Simulation summary

At the r²SCAN level, SrNi3As2 (C2/m, No. 12) shows a unscreened plasma energy of free electrons of 2.90 eV, a least unscreened plasma energy over polarisations of 2.15 eV, a lowest plasmon of 15.72 eV, a plasmonic quality −ε1/ε2 at 633 nm of 0.08, a sunlight absorbed by an opaque piece of 46 % and a daylight through a 10 nm film of 38 %.

According to r²SCAN with HSE06 band edges, bromine incorporated on the sulfur sublattice (Br_S) in NaS2 (I-42d, No. 122) (Wyckoff position 16e (0.03, 0.25, 0.3), at the chemical potential limit most favorable to the defect) has a formation energy with Fermi level in mid gap of 0.65 eV.